r²SCAN+rVV10 predicts that Ag1 Mg2 Rh1 Sb2 (P2_1/m) has a magnetic moment per formula unit of 0.00 μB. r²SCAN+rVV10 predicts that Hf1 Mn2 Se6 (C2/m) has a magnetic moment per formula unit of 0.00 μB. r²SCAN+rVV10 gives PbHf2SnSe2S4 (P21/c) a magnetic moment per formula unit of 0.00 μB. r2SCAN gives Ga1 Pt3 Si5 (Imm2) a magnetic moment per formula unit of 0.00 μB. r²SCAN+rVV10 gives Na2LiDyCl6 (R3) (remark: 4f moments left out) a magnetic moment per formula unit of 0.00 μB. r2SCAN gives Cs3 Fe1 Se4 (I4/mmm) (remark: not the ground state; doubtful: the cell isn't fully relaxed) a magnetic moment per formula unit of 4.98 μB. r2SCAN predicts that Ag4 F5 Li1 (P3m1) has a magnetic moment per formula unit of 0.00 μB. r2SCAN gives Ca2 Cr1 O6 Os1 (P2_1/m) a magnetic moment per formula unit of 0.00 μB. HSE06+D3 gives Bi1 Ga35 Se36 (P3m1) a magnetic moment per formula unit of 0.00 μB. r2SCAN gives Bi1 Ca1 Rh1 (Pnma) a magnetic moment per formula unit of 0.00 μB. PBE predicts that Cu1 O4 Pd1 Sr2 (I-42m) has a magnetic moment per formula unit of 0.00 μB. r2SCAN gives Ni3 S8 Ta2 (Pbam) a magnetic moment per formula unit of 0.00 μB. r2SCAN predicts that Ba1 La1 O8 Y4 (P2_1/m) has a magnetic moment per formula unit of 0.00 μB. r2SCAN gives Pd2BeAl (P4/mmm) a magnetic moment per formula unit of 0.00 μB. r²SCAN+rVV10 predicts that Pd1 S6 Ta1 Y2 (P2_1/m) has a magnetic moment per formula unit of 0.00 μB. PBE gives Cu2 Ge1 S4 Sr1 (Ama2) a magnetic moment per formula unit of 0.00 μB. HSE06 gives O6 Sr1 W2 (C2/m) a magnetic moment per formula unit of 0.00 μB. r2SCAN predicts that N5 Th1 Y4 (C2/m) has a magnetic moment per formula unit of 0.00 μB. HSE06 predicts that Ga1 In4 P5 (I-4m2) has a magnetic moment per formula unit of 0.00 μB. r2SCAN predicts that Cu3VSe4 (Pmn21) has a magnetic moment per formula unit of 0.00 μB. r²SCAN+rVV10 predicts that Al1 Ge2 Sb1 (I-42d) has a magnetic moment per formula unit of 0.00 μB. r2SCAN gives Cr1 In1 Mg1 S4 (Imma) a magnetic moment per formula unit of 0.00 μB. HSE06 gives LiBi2GaO4F2 (P2/c) a magnetic moment per formula unit of 0.00 μB. r2SCAN predicts that As3 Sc5 Te2 (R-3m) has a magnetic moment per formula unit of 0.00 μB. r2SCAN predicts that Al3 In1 Te6 (P3_1) has a magnetic moment per formula unit of 0.00 μB. LDA predicts that Ti3SnC2 (P63/mmc) has a magnetic moment per formula unit of 0.00 μB. r2SCAN predicts that Ba3 O5 Ti1 (P6_3mc) has a magnetic moment per formula unit of 0.00 μB. HSE06 predicts that Ga4SnO7 (Pmn21) has a magnetic moment per formula unit of 0.00 μB. r2SCAN predicts that YTaCo4Sn2 (I41/amd) has a magnetic moment per formula unit of 4.0 μB. r²SCAN+rVV10 gives NaAlTe2 (Fdd2) a magnetic moment per formula unit of 0.00 μB. r²SCAN+rVV10 gives Au1 O3 P1 (C2/c) a magnetic moment per formula unit of 0.00 μB. r²SCAN+rVV10 predicts that Br6 Cu1 K1 Tl1 (P1) has a magnetic moment per formula unit of 0.00 μB.